{"formula": "tetragonal ZrTi₃Rh₂ intermetallic", "sg": "P4mm", "xc": "DFT-r2SCAN", "enthalpy of formation [eV per atom]": -0.62}
{"formula": "monoclinic LaZnFeSnO₆", "sg": "Pc", "xc": "r²SCAN+U", "enthalpy of formation [eV per atom]": -2.25}
{"formula": "hexagonal strontium manganese germanide SrMnGe₃", "sg": "P6₃/mmc", "xc": "DFT-r2SCAN", "enthalpy of formation [eV per atom]": -0.34}
{"formula": "TaRu2In", "sg": "Fm-3m", "xc": "r²SCAN+rVV10", "remark": "doubtful: it includes the strain energy of another functional's geometry", "enthalpy of formation [eV per atom]": -0.44}
{"formula": "orthorhombic cadmium magnesium oxide Cd₃MgO₄", "sg": "Pmmm", "xc": "DFT-HSE06", "enthalpy of formation [eV per atom]": -1.43}
{"formula": "trigonal lithium scandium telluride LiScTe₂", "sg": "P-3m1", "xc": "rSCAN", "enthalpy of formation [eV per atom]": -1.39}
{"formula": "LiW6CCl18", "sg": "P1", "xc": "r²SCAN+U", "enthalpy of formation [eV per atom]": -0.91}
{"formula": "K2Os(OH)6", "sg": "P-1", "xc": "DFT-r2SCAN", "enthalpy of formation [eV per atom]": -1.24}
{"formula": "tetragonal strontium palladium antimonide SrPd₉Sb₂", "sg": "I4₁/amd", "xc": "DFT-r2SCAN", "enthalpy of formation [eV per atom]": -0.47}
{"formula": "hexagonal YGaO₃", "sg": "P6₃cm", "xc": "r²SCANh", "enthalpy of formation [eV per atom]": -3.02}
{"formula": "orthorhombic barium nickel fluoride BaNiF₄", "sg": "Cmc2₁", "xc": "B3LYP", "enthalpy of formation [eV per atom]": -3.36}
{"formula": "CdSbP", "sg": "I212121", "xc": "DFT-PBEsol", "enthalpy of formation [eV per atom]": 0.00}
{"formula": "orthorhombic magnesium nickel phosphide MgNi₂P", "sg": "Pnma", "xc": "DFT-r2SCAN", "enthalpy of formation [eV per atom]": -0.58}
{"formula": "orthorhombic ZnHg₃S₂Se₂", "sg": "Fmm2", "xc": "PET-OMat-S (machine-learned potential)", "enthalpy of formation [eV per atom]": -0.30}
{"formula": "orthorhombic copper iron scandium oxide CuFeSc₂O₆", "sg": "Amm2", "xc": "r²SCAN+U", "enthalpy of formation [eV per atom]": -2.49}
{"formula": "HoErGeBr2", "sg": "P3m1", "xc": "r²SCAN+rVV10", "enthalpy of formation [eV per atom]": -1.68}
{"formula": "triclinic vanadium zinc carbide VZnC", "sg": "P1", "xc": "DFT-r2SCAN", "enthalpy of formation [eV per atom]": -0.30}
{"formula": "rhombohedral Bi₂Te₃", "sg": "R-3m", "xc": "r²SCAN+rVV10", "enthalpy of formation [eV per atom]": -0.27, "lab value": "formation enthalpy = -77.4 kJ/mol (298 K)"}
{"formula": "tetragonal TiRhCu₂ intermetallic", "sg": "I4/mmm", "xc": "DFT (LDA)", "enthalpy of formation [eV per atom]": -0.41}
{"formula": "monoclinic SbVS₄", "sg": "P2/m", "case": "nanosheet, 1 layer", "xc": "r²SCAN+D3(BJ)", "enthalpy of formation [eV per atom]": -0.56}
{"formula": "monoclinic Zr₂AuGa₃ intermetallic", "sg": "Cm", "xc": "DFT-r2SCAN", "enthalpy of formation [eV per atom]": -0.65}
{"formula": "tetragonal dysprosium iron silicide DyFeSi", "sg": "P4/nmm", "xc": "DFT-r2SCAN", "enthalpy of formation [eV per atom]": -0.56}
{"formula": "trigonal actinium scandium neptunium oxide AcScNpO₆", "sg": "P-31c", "xc": "r²SCAN+U", "enthalpy of formation [eV per atom]": -3.51}
{"formula": "rhombohedral strontium calcium fluoride SrCaF₄", "sg": "R-3m", "xc": "PBEsol+D3", "enthalpy of formation [eV per atom]": -4.18}